Task: estimate the r²SCAN+rVV10 result for Cd5P2I4 (space group Pm, monoclinic).
Answer: unit-cell volume (11 atoms) 373.6 Å³